Simulation summary

r2SCAN+rVV10 run on hexagonal GaTe (P63/mmc) finished: total magnetic moment per atom = 0.00 μB/atom
DFT (r2SCAN) run on Sr2Ni16Ga (R3m) finished: total magnetic moment per atom = 0.43 μB/atom
DFT (r2SCAN) run on NbAuAl (P63/mmc) finished: total magnetic moment per atom = 0.00 μB/atom
DFT (r2SCAN) run on LaVN3 (C2/m) finished: total magnetic moment per atom = 0.00 μB/atom